Computed values

Q: What does r²SCAN+rVV10 with HSE06 band edges give for a native Te interstitial (Te$_\text{i}$) in ZnBeTe$_{2}$ (Pmn2$_{1}$, orthorhombic) (remark: further charges may be stable)?
A: The unpaired electrons (charge +1) is 1, the unpaired electrons (charge 0) is 0.00 and the unpaired electrons (charge -2) is 0.00.

Task: estimate the r²SCAN+rVV10 with HSE06 band edges result for N on the Se site (N$_\text{Se}$) in bismuth diselenide (C2/m, monoclinic) (site 4i at 0.39 0 0.93).
Answer: unpaired electrons (charge +1) 2, unpaired electrons (charge 0) 1 and unpaired electrons (charge -1) 0.00

Task: estimate the r²SCAN with HSE06 band edges result for N on O's site in CaBi2Ta2O9 (Cmc21) (site 8b at 0.09 0.45 0.15).
Answer: unpaired electrons (charge +2) 1, unpaired electrons (charge +1) 0.00 and unpaired electrons (charge -1) 0.00

Task: estimate the r²SCAN with HSE06 band edges result for an As-site vacancy (V$_\text{As}$) in sinnerite (Cu$_{6}$As$_{4}$S$_{9}$) (site 1a at 0.26 0.75 1.0) (remark: further charges may be stable).
Answer: unpaired electrons (charge +1) 0.00, unpaired electrons (charge -1) 0.00, unpaired electrons (charge -2) 1 and unpaired electrons (charge -3) 0.00

Q: What does r²SCAN+rVV10 with HSE06 band edges give for In on the Cd site (In$_\text{Cd}$) in ordered Hg$_{0.25}$Cd$_{0.75}$Cl$_{2}$ (R$\bar{3}$m, rhombohedral) (remark: further charges may be stable)?
A: The unpaired electrons (charge +1) is 0.00 and the unpaired electrons (charge 0) is 1.

Task: estimate the r²SCAN with HSE06 band edges result for Li on the Sr site (Li$_\text{Sr}$) in Sr$_{3}$SbBO$_{3}$ (P6$_{3}$/mmc, hexagonal) (site 4f at 1/3 2/3 0.61) (remark: further charges may be stable).
Answer: unpaired electrons (charge 0) 1 and unpaired electrons (charge -1) 0.00

Q: What does r²SCAN with HSE06 band edges give for an Al-site vacancy (V$_\text{Al}$) in aluminum orthotantalate (I4$_{1}$md, tetragonal)?
A: The unpaired electrons (charge +2) is 1, the unpaired electrons (charge 0) is 1, the unpaired electrons (charge -1) is 0.00, the unpaired electrons (charge -2) is 1 and the unpaired electrons (charge -3) is 0.00.

Task: estimate the r²SCAN+rVV10 with HSE06 band edges result for Si vacancy in orthorhombic SiP (Cmc21) (site 4a at 0 0.2 0.44) (remark: further charges may be stable).
Answer: unpaired electrons (charge 0) 0.00, unpaired electrons (charge -1) 1 and unpaired electrons (charge -2) 0.00

Q: What does r²SCAN with HSE06 band edges give for a Ca-site vacancy (V$_\text{Ca}$) in orthorhombic calcium difluoride?
A: The unpaired electrons (charge -1) is 1 and the unpaired electrons (charge -2) is 0.00.

Q: What does r²SCAN+rVV10 with HSE06 band edges give for Br on the S site (Br$_\text{S}$) in arsenic(II) sulfide (Pbcn, orthorhombic) (site 8d at 0.13 0.12 0.45)?
A: The unpaired electrons (charge +1) is 0.00, the unpaired electrons (charge 0) is 1 and the unpaired electrons (charge -1) is 0.00.

Task: estimate the r²SCAN with HSE06 band edges result for Si on the Sb site (Si$_\text{Sb}$) in BiSnSbO$_{6}$ (P$\bar{3}$1c, trigonal) (remark: further charges may be stable).
Answer: unpaired electrons (charge 0) 1 and unpaired electrons (charge -1) 0.00

Task: estimate the r²SCAN+rVV10 with HSE06 band edges result for Sn vacancy in Cu2CdSnTe4 (I-42m).
Answer: unpaired electrons (charge -2) 2 and unpaired electrons (charge -3) 1